Calculated properties

r²SCAN predicts that La4ZnGaO (lanthanum zinc gallium oxide) (No. 63) has a plasma frequency of 2.47 eV, a vF,rms of 2.88 ×10⁵ m/s, an electrical resistivity times electron MFP of 25.1 ×10⁻¹⁶ Ω m², a plasma frequency along the direction where it is lowest of 2.26 eV, a highest plasma frequency ωp in any direction of 2.80 eV and a product of resistivity and electron mean free path along the most favourable axis of 20.7 ×10⁻¹⁶ Ω m². r²SCAN gives FeRh2Pt6 intermetallic (No. 136) a main component Vzz of the EFG tensor at Fe of 0.53 ×10²¹ V/m², a main component Vzz of the EFG tensor at Rh of 1.32 ×10²¹ V/m² and a quadrupole asymmetry parameter for rhodium of 0.42.